DFT results

PBEsol+DMFT run on D019 WCo3 (P63/mmc), +2.4% biaxial strain in the (0001) plane, other dimensions held finished: electronic specific heat coefficient = 17.416 mJ/(mol K²)
PBEsol+DMFT run on Ti3VC2P2 (P-3m1) finished: electronic specific heat coefficient = 9.784 mJ/(mol K²)
PBEsol+DMFT run on BaLaTi2O5 (P4/mmm) finished: electronic specific heat coefficient = 12.438 mJ/(mol K²)
PBEsol+DMFT run on Co4ZnSi3 (R3) finished: electronic specific heat coefficient = 28.400 mJ/(mol K²)
PBEsol+DMFT run on WMoIrPt (Pmmm) finished: electronic specific heat coefficient = 5.944 mJ/(mol K²)
PBEsol+DMFT run on AuCoP (P4/nmm) finished: electronic specific heat coefficient = 4.734 mJ/(mol K²)
PBEsol+DMFT run on Co3CuNi4 (P2/m) finished: electronic specific heat coefficient = 162.88 mJ/(mol K²)
PBEsol+DMFT run on Sc3HfCo4 (Pmmm) finished: electronic specific heat coefficient = 23.608 mJ/(mol K²)
PBEsol+DMFT run on WPd2Ag (P4/mmm), biaxial ε∥ = +0.75%, (001) plane finished: electronic specific heat coefficient = 4.552 mJ/(mol K²)
PBEsol+DMFT run on TiVZn4 (P4/mmm), (110) slab, 3.8-Å-thick slab finished: electronic specific heat coefficient = 57.552 mJ/(mol K²)
PBEsol+DMFT run on CoFe7 (Fm-3m) finished: electronic specific heat coefficient = 62.280 mJ/(mol K²)
PBEsol+DMFT run on MgTi3Fe4 (R-3m) finished: electronic specific heat coefficient = 57.904 mJ/(mol K²)
PBEsol+DMFT run on TaV3Te8 (R-3m), sheet, 2 layers finished: electronic specific heat coefficient = 128.5 mJ/(mol K²)
PBEsol+DMFT run on WVO4 (I4_1md), -1.5% [100] uniaxial strain finished: electronic specific heat coefficient = 9.396 mJ/(mol K²)
PBEsol+DMFT run on Lu2Ni2In (P4/mbm), (100) slab, 3.6-Å-thick slab finished: electronic specific heat coefficient = 15.365 mJ/(mol K²)
PBEsol+DMFT run on RuSn2 (I4/mcm) finished: electronic specific heat coefficient = 4.914 mJ/(mol K²)
PBEsol+DMFT run on Hf4Fe4Ir2Rh2AlIn3 (Fmm2) finished: electronic specific heat coefficient = 9.78 mJ/(mol K²)
PBEsol+DMFT run on Gd3FeIn (Pm-3m) finished: electronic specific heat coefficient = 16.135 mJ/(mol K²)
PBEsol+DMFT run on Co2AgCu (P4mm) finished: electronic specific heat coefficient = 88.72 mJ/(mol K²)
PBEsol+DMFT run on LaFeIrSi2 (I-4m2), (100) slab, 10.2-Å-thick slab finished: electronic specific heat coefficient = 35.105 mJ/(mol K²)
PBEsol+DMFT run on MoMn2Si (C2/m) finished: electronic specific heat coefficient = 5.100 mJ/(mol K²)
PBEsol+DMFT run on MoO2 (molybdenum dioxide), slab model of the (110) surface, ca. 10 Å thick finished: electronic specific heat coefficient = 3.810 mJ/(mol K²)
PBEsol+DMFT run on NiOBr (Pmmn) finished: electronic specific heat coefficient = 18.798 mJ/(mol K²)
PBEsol+DMFT run on Co4Ag (R-3m) finished: electronic specific heat coefficient = 71.20 mJ/(mol K²)
PBEsol+DMFT run on HfTiVSe6 (Cm) finished: electronic specific heat coefficient = 32.670 mJ/(mol K²)
PBEsol+DMFT run on Ta5Mo (P-3m1) finished: electronic specific heat coefficient = 15.570 mJ/(mol K²)
PBEsol+DMFT run on CoPtZn2 (Fm-3m), (110) slab, 6.2-Å-thick slab finished: electronic specific heat coefficient = 77.52 mJ/(mol K²)
PBEsol+DMFT run on RhFeP2 (P21/m) finished: electronic specific heat coefficient = 2.476 mJ/(mol K²)
PBEsol+DMFT run on TiNb2Co6Ga3 (Immm) finished: electronic specific heat coefficient = 81.84 mJ/(mol K²)
PBEsol+DMFT run on Mg2Cd2CoCu3 (P4mm), superlattice period 1 + 1 finished: electronic specific heat coefficient = 22.280 mJ/(mol K²)
PBEsol+DMFT run on CrAl5 (P6_322) finished: electronic specific heat coefficient = 4.500 mJ/(mol K²)
PBEsol+DMFT run on PbNbO3 (Pm-3m), in the PbTiO3 lattice finished: electronic specific heat coefficient = 5.310 mJ/(mol K²)